DFT results

Ag2CuNpO6 (C2/m, no. 12) by r²SCAN → energy above hull 66 meV/atom, cohesive energy 4.47 eV/atom, states at Fermi level 0.21 per eV per atom, unenhanced Sommerfeld coefficient 4.9 mJ/(mol K²), density 7.73 g/cm³, formation energy with spin-orbit coupling -1.399 eV/atom
CeRh2Si (Cmcm) by r²SCAN → energy above hull 0.0 meV/atom, cohesive energy 5.94 eV/atom, states at Fermi level 0.98 per eV per atom, unenhanced Sommerfeld coefficient 9.24 mJ/(mol K²), density 8.51 g/cm³
Au2InSn (Pmmn, no. 59) by r²SCAN → energy above hull 0.0 meV/atom, cohesive energy 3.34 eV/atom, states at Fermi level 0.29 per eV per atom, unenhanced Sommerfeld coefficient 2.76 mJ/(mol K²), density 11.58 g/cm³, formation energy with spin-orbit coupling -0.226 eV/atom
Sc2Co3Ga (R-3m, no. 166) by r²SCAN → energy above hull 22 meV/atom, cohesive energy 4.57 eV/atom, states at Fermi level 0.69 per eV per atom, unenhanced Sommerfeld coefficient 9.78 mJ/(mol K²), density 6.39 g/cm³